AgCuO2 [C2/m] was studied in PBE+rVV10L, where its unit cell volume (Z = 2) equals 98.10 Å³. Mg6TiO8 [Fm-3m] was studied in r2SCAN+rVV10, where its unit cell volume equals 591.2 Å³, its number of formula units Z equals 4 and its volume per atom equals 9.853 Å³. Li2PbGeS4 [I-42m] was studied in OFR2, where its unit cell volume (Z = 2) equals 325.0 Å³. CsP3O8 [P-3] was studied in r2SCAN, where its unit-cell volume equals 166.2 Å³ and its number of atoms in the cell equals 12. Within PBEsol, SrCd2As2 [R-3m] is found to have a conventional cell volume (hexagonal axes, 15 atoms) of 386.0 Å³. HfTaPt2Si2 [Pmn21] was studied in r2SCAN, where its volume of the conventional unit cell (12 atoms) equals 185.8 Å³. NaCaLuH6 [P-6] was studied in PET-OMat-S (machine-learned potential), where its conventional cell volume (9 atoms) equals 98.05 Å³. ThAg2 [P6/mmm] was studied in PBEsol, where its cell volume V (Z = 1) equals 65.96 Å³ and its volume per atom equals 21.99 Å³. Within HSE06, Hg3W7As2S12 [P-6] is found to have a unit cell volume (24 atoms) of 674.6 Å³ and a volume per atom of 28.11 Å³. Within HSE06, InSnP [F-43m] is found to have a conventional cell volume of 328.2 Å³, a number of formula units Z of 4 and a volume per atom of 27.35 Å³. Ir3Pd3Pt4H2 [P-4m2] was studied in r2SCAN, where its unit cell volume (12 atoms) equals 155.3 Å³ and its volume per atom equals 12.94 Å³. Y2InN3 [P-3m1] was studied in PBE, where its cell volume V equals 170.1 Å³, its number of atoms in the cell equals 12 and its volume per atom equals 14.18 Å³.